First-principles data

Crystal, Symmetry, System, Method, Bulk modulus [GPa]
TiInN2, P4/nmm, 2 + 2 superlattice, PET-MAD-S 1.6 (machine-learned potential), 208